Computed values

Q: What does HSE give for BeB$_{2}$O$_{4}$ in R$\bar{3}$?
A: The net magnetic moment μ is 0.00 Bohr magnetons per atom.

Q: What does r²SCAN+rVV10 give for Au$_{3}$NbTe$_{4}$ in P$\bar{4}$3m?
A: The net magnetic moment μ is 0.00 Bohr magnetons per atom.

Q: What does r²SCAN+U give for TiV2O7 in Pa-3?
A: The net magnetic moment μ is 0.00 Bohr magnetons per atom.

Q: What does r²SCAN give for Fe4Al2C in I41/amd?
A: The net magnetic moment μ is 0.28 Bohr magnetons per atom.

Task: estimate the MS-B86bl result for Fe3Pb in P63/mmc.
Answer: net magnetic moment μ 1.92 Bohr magnetons per atom

Task: estimate the PBEsol+SOC result for SnV$_{2}$S$_{5}$Te in P3m1.
Answer: net magnetic moment μ 0.16 Bohr magnetons per atom

Q: What does DFT-LDA give for Ni4Au in R-3m?
A: The net magnetic moment μ is 0.45 Bohr magnetons per atom.

Q: What does r²SCAN give for Ce$_{2}$AcUS$_{8}$ in Pmmm?
A: The net magnetic moment μ is 0.00 Bohr magnetons per atom.

Q: What does r²SCAN give for Cr$_{2}$Ru$_{3}$Rh$_{4}$ in P$\bar{1}$?
A: The net magnetic moment μ is 0.00 Bohr magnetons per atom.

Task: estimate the rVV10 result for Na2MoBr6 in R-3 (-3% uniaxial strain along [11-20]).
Answer: net magnetic moment μ 0.22 Bohr magnetons per atom

Task: estimate the r²SCAN result for β-NaFeO2-type LiGaS$_{2}$.
Answer: net magnetic moment μ 0.00 Bohr magnetons per atom

Q: What does r²SCAN give for Na$_{3}$CrH$_{6}$ in C2/m (-1.5% biaxial strain in the (001) plane, other dimensions held)?
A: The net magnetic moment μ is 0.30 Bohr magnetons per atom.